Simulation summary

With DFT-LDA, we obtain for the (001) facet of ZrWSi [Pnma] (8.2 Å film) a near-Fermi-level density of states (DOS, window half-width ≈ 0.2 eV) of 0.717 states/eV per atom.
With MS0, we obtain for Ga3AlN2As2 [Pm] (-2% biaxial strain in the (001) plane) a near-Fermi-level density of states (DOS, window half-width ≈ 0.2 eV) of 0.033 states/eV per atom.
With MS-B86bl, we obtain for TaPd [P4/nmm] (-1.6% uniaxial strain along [100]) a near-Fermi-level density of states (DOS, window half-width ≈ 0.2 eV) of 0.520 states/eV per atom, an average Fermi velocity of 4.676 10⁵ m/s, an E(ε) − E(0) of 1.647 meV per atom and a uniaxial stress σ (positive in tension) of -1.861 GPa.
With r2SCAN meta-GGA, we obtain for BaRhO3 [P63/mmc] a near-Fermi-level density of states (DOS, window half-width ≈ 0.2 eV) of 0.558 states/eV per atom.